{"compound": "Tl4TeBrF", "space_group": "P21/m", "method": "r2SCAN+rVV10", "theoretical band gap [eV]": 1.10}
{"compound": "Cs3Ti2O2Br7", "space_group": "Cmcm", "method": "DFT (r2SCAN)", "density [g/cm³]": 3.84, "energy above competing phases [meV/atom]": 44, "cohesive energy [eV/atom]": 3.97}
{"compound": "praseodymium orthotantalate", "space_group": "P2_1/c", "method": "DFT (r2SCAN)", "bulk over shear modulus": 3.12, "longitudinal sound speed [km/s]": 5.19, "transverse sound speed [km/s]": 2.46, "mean sound speed [km/s]": 2.77, "Debye temperature [K]": 346, "minimum lattice thermal conductivity [W/(m K)]": 0.99}
{"compound": "Mn8Si2B3", "space_group": "Pmmn", "method": "DFT (r2SCAN)", "electrons per atom (filled shells, Mn 3d)": 5.8, "band centre from the Fermi level (filled shells, Mn 3d) [eV]": -2.61, "electrons per atom (filled shells, Si 3p)": 3.2, "band centre from the Fermi level (filled shells, Si 3p) [eV]": -4.15, "electrons per atom (filled shells, B 2p)": 2.8, "band centre from the Fermi level (filled shells, B 2p) [eV]": -4.58}
{"compound": "Fm-3m NbC(100) on Pm-3m LaAlO3(110)", "method": "r2SCAN+rVV10", "shortest distance across [Å]": 2.12, "interface dipole [eV]": 0.324}
{"compound": "Cs2SrPuO4", "space_group": "P2/m", "method": "r2SCAN+U", "sizes of spin moments (with spin-orbit coupling, Pu) [μB]": 3.39}
{"compound": "Fd-3m TiW(110) [bcc (110)] on Fm-3m Cu(100), fit 4", "method": "r2SCAN+rVV10", "work of separation [J/m²]": 4.21, "shortest distance across [Å]": 2.52, "contact potential [eV]": -0.0447}
{"compound": "VPd12Sn3", "space_group": "P4/mmm", "method": "DFT (r2SCAN)", "largest spin moment within a sphere [μB]": 1.69}
{"compound": "Y2AgAuS4", "space_group": "Pm", "method": "DFT (r2SCAN)", "mean distance from Ag to its 5 nearest neighbours [Å]": 2.698, "mean distance from Au to its 5 nearest neighbours [Å]": 2.712}
{"compound": "BeAg2TiSe4", "space_group": "I-4", "system": "under 3 GPa", "method": "hybrid DFT (HSE06)", "lowest optical phonon at the zone centre (negative if imaginary) [cm⁻¹]": 25.03}
{"compound": "Sr2CrN3", "space_group": "P-1", "method": "DFT (r2SCAN)", "bulk over shear modulus": 1.99, "longitudinal sound speed [km/s]": 5.83, "transverse sound speed [km/s]": 3.20, "mean sound speed [km/s]": 3.57, "Debye temperature [K]": 425, "minimum lattice thermal conductivity [W/(m K)]": 1.1}
{"compound": "Pb3GeO5", "space_group": "P2_1", "method": "DFT (r2SCAN)", "magnetic moment [μB/atom]": 0.00}